Computed values

B3N2As [P3m1, #156] | SCAN | density of electronic states g(E) within roughly 0.2 eV on either side of the Fermi level 0.073 states/eV per atom
RhNi3Al4 [P4/mmm] | PBEsol | density of electronic states g(E) within roughly 0.2 eV on either side of the Fermi level 0.512 states/eV per atom | G_Hill 73.92 GPa | E_VRH 195.3 GPa | second-order elastic constant C11 221.7 GPa | second-order elastic constant C12 165.3 GPa | second-order elastic constant C13 156.0 GPa
TiFe4Ir [F-43m], spins parallel | PBEsol | density of electronic states g(E) within roughly 0.2 eV on either side of the Fermi level 1.249 states/eV per atom | degree of spin polarisation around E_F -7.75 % | largest atomic spin magnetic moment 1.657 Bohr magnetons
AlAgF6 [R-3, #148] | MVS (remark: doubtful: a missing or small moment may come from starting with too little spin, or none) | density of electronic states g(E) within roughly 0.2 eV on either side of the Fermi level 1.324 states/eV per atom
CaZn3Al4 [P4/mmm, #123] | HSE06 | density of electronic states g(E) within roughly 0.2 eV on either side of the Fermi level 0.306 states/eV per atom
Zr2SnSe3Te3 [P3m1] | r2SCAN+rVV10 (remark: doubtful) | density of electronic states g(E) within roughly 0.2 eV on either side of the Fermi level 0.178 states/eV per atom
PtPd7 [Cmmm] | PBEsol | density of electronic states g(E) within roughly 0.2 eV on either side of the Fermi level 2.094 states/eV per atom
D022 VPt3 [I4/mmm], +0.75% biaxial strain in the (100) plane | r2SCAN | density of electronic states g(E) within roughly 0.2 eV on either side of the Fermi level 0.762 states/eV per atom | average Fermi velocity 4.010 10⁵ m/s | degree of spin polarisation around E_F 42.82 % | largest atomic spin magnetic moment 1.310 Bohr magnetons | strain-induced change in total energy 1.669 meV atom⁻¹ | mean in-plane normal stress in the tension-positive convention 2.462 GPa [lab value: unstrained VPt3 (phase not stated): ordered moment = 1 μB (for V, 1.7 K, atomically ordered)]
Pd5PbSb [P4/mmm, #123] | HSE06 | density of electronic states g(E) within roughly 0.2 eV on either side of the Fermi level 0.285 states/eV per atom
WVC2 [Pmm2, #25] | WC | density of electronic states g(E) within roughly 0.2 eV on either side of the Fermi level 0.749 states/eV per atom | average Fermi velocity 2.963 10⁵ m/s
hexagonal titanium diboride, ε_biax = +2.4% in the (10-10) plane, all other strains zero | HSEsol | density of electronic states g(E) within roughly 0.2 eV on either side of the Fermi level 0.103 states/eV per atom | strain-induced change in total energy 20.51 meV atom⁻¹ | mean in-plane normal stress in the tension-positive convention 15.71 GPa
WZnSi2 [I-4m2, #119], cell parameters taken from WZnAl2 | optB88-vdW | density of electronic states g(E) within roughly 0.2 eV on either side of the Fermi level 0.640 states/eV per atom | average Fermi velocity 4.064 10⁵ m/s